{"formula": "HgCd2SeTe2", "sg": "I-4m2", "xc": "revPBE+D3(BJ)", "volume of the unit cell [Å³]": 388.5, "number of atoms in the cell": 12}
{"formula": "CaSr3S4", "sg": "Cmmm", "xc": "r²SCAN+rVV10", "unit cell volume [Å³]": 418.2, "number of atoms in the cell": 16, "volume per atom [Å³]": 26.14}
{"formula": "Y8Pd7AgBi8", "sg": "F-43m", "xc": "r²SCAN", "unit-cell volume [Å³]": 2417, "number of formula units Z": 4, "volume per atom [Å³]": 25.18}
{"formula": "PbNb2", "sg": "I4/mmm", "xc": "LDA", "unit cell volume [Å³]": 115.4, "number of atoms in the cell": 6}
{"formula": "VCu3Ba2S6", "sg": "C2/c", "xc": "r²SCAN", "cell volume V [Å³]": 1054, "number of formula units Z": 4}
{"formula": "B2 InY", "sg": "Pm-3m", "xc": "r²SCAN", "volume of the unit cell [Å³]": 52.92, "number of formula units Z": 1, "volume per atom [Å³]": 26.46}
{"formula": "ReTaS2Te2", "sg": "Imm2", "xc": "SevenNet-0 (machine-learned potential)", "remark": "doubtful: it relaxed to a cell whose proportions differ from the given one's by over 8%", "volume of the unit cell [Å³]": 564.7, "number of atoms in the cell": 24}
{"formula": "Ta2ScLuO8", "sg": "Cm", "xc": "SevenNet-0 (machine-learned potential)", "cell volume (24 atoms) [Å³]": 348.0}